{"compound": "tetragonal CsRb2In9", "space_group": "I-4m2", "method": "r2SCAN meta-GGA", "unit cell volume [Å³]": 848.9, "number of formula units Z": 2, "volume per atom [Å³]": 35.37}
{"compound": "Ga3P2Sb", "space_group": "Imm2", "method": "PBEsol+D3", "cell volume V [Å³]": 271.4, "number of atoms in the cell": 12}
{"compound": "Hf2GaO", "space_group": "R3m", "method": "r2SCAN meta-GGA", "conventional cell volume (hexagonal axes, 12 atoms) [Å³]": 183.7, "volume per atom [Å³]": 15.31}
{"compound": "ZrP2S7", "space_group": "Fddd", "method": "r²SCAN+rVV10", "unit-cell volume (Z = 16) [Å³]": 3830}
{"compound": "Ge2SeTe", "space_group": "R3m", "method": "r²SCAN+rVV10", "unit cell volume (hexagonal axes) [Å³]": 321.8, "number of atoms in the cell": 12, "volume per atom [Å³]": 26.82}
{"compound": "Pt10In2CTe", "space_group": "Pmmm", "method": "GGA-PBE", "unit cell volume (Z = 1) [Å³]": 233.6}
{"compound": "tetragonal V9Pt", "space_group": "P4/m", "method": "GGA-PBE", "cell volume (Z = 1) [Å³]": 135.7, "volume per atom [Å³]": 13.57}
{"compound": "cubic K3AuO", "space_group": "Pm-3m", "method": "BLYP+D3(BJ)", "volume of the conventional unit cell (Z = 1) [Å³]": 134.3}
{"compound": "Sc2Co3Al", "space_group": "R-3m", "method": "r2SCAN meta-GGA", "unit-cell volume (hexagonal axes, 18 atoms) [Å³]": 251.2}
{"compound": "Ga9As8N", "space_group": "P31m", "method": "r2SCAN meta-GGA", "unit cell volume [Å³]": 381.8, "number of atoms in the cell": 18}
{"compound": "TiVB2", "space_group": "Pmc21", "method": "PET-OMAD-S (machine-learned potential)", "conventional cell volume [Å³]": 76.82, "number of formula units Z": 2}
{"compound": "Ta7Ru", "space_group": "I4/mmm", "method": "HSE06 hybrid DFT", "cell volume (Z = 2) [Å³]": 277.2, "volume per atom [Å³]": 17.32}
{"compound": "BaSe2S", "space_group": "P-421m", "method": "r²SCAN+rVV10", "cell volume V (8 atoms) [Å³]": 219.2}
{"compound": "LaNiAs2", "space_group": "I-4m2", "method": "r²SCAN+rVV10", "cell volume [Å³]": 162.2, "number of atoms in the cell": 8, "volume per atom [Å³]": 20.28}
{"compound": "monoclinic TiO2", "space_group": "C2/m", "method": "r2SCAN meta-GGA", "volume of the unit cell (Z = 6) [Å³]": 210.3}
{"compound": "trigonal Ta2W4C3N3", "space_group": "P3m1", "method": "r2SCAN meta-GGA", "cell volume V (Z = 1) [Å³]": 126.9}